[experimental] PuOBr (P4/nmm, Z = 2): conventional cell volume = 121.7 Å³, or 20.29 Å³ per atom
[experimental] BaPb3 (hR9, R-3m, hexagonal axes, 36 atoms per cell): conventional cell volume = 1185 Å³, or 32.92 Å³ per atom